First-principles data

1. triclinic Li4Nb3TeO12 (space group P1): r²SCAN conventional cell volume 212.8 Å³, number of formula units Z 1
2. tetragonal CdIn2SnAs4 (space group I-4): r²SCAN+rVV10 conventional cell volume 448.6 Å³, number of formula units Z 2
3. orthorhombic In2GaAlP4 (space group Pmm2): PBE+D3 conventional cell volume 185.3 Å³, number of formula units Z 1, volume per atom 23.16 Å³
4. trigonal Ti3O (space group P-31c): r²SCAN+rVV10 conventional cell volume (Z = 4) 214.4 Å³
5. orthorhombic Lu2I5Cl (space group F222): r²SCAN conventional cell volume 3466 Å³, number of formula units Z 8
6. orthorhombic TlF (space group Cmcm): GGA-PBE conventional cell volume 974.8 Å³, number of atoms in the cell 40
7. orthorhombic Ti7Cr (space group Cmmm): r²SCAN conventional cell volume (Z = 2) 263.6 Å³
8. trigonal TlYPuCl6 (space group P-31c): r²SCAN+U conventional cell volume (18 atoms) 605.0 Å³
9. monoclinic Ra2Cu(PO4)2 (space group C2/m): r²SCAN+U conventional cell volume (26 atoms) 442.0 Å³
10. In2Al6As7Bi (space group P3m1): GGA-PBEsol conventional cell volume (16 atoms) 401.6 Å³
11. trigonal Al2WCN2 (space group P3m1): GGA-PBEsol conventional cell volume 251.0 Å³, number of formula units Z 4, volume per atom 10.46 Å³
12. Nb8C (space group Pmn21): r²SCAN conventional cell volume (72 atoms) 1205 Å³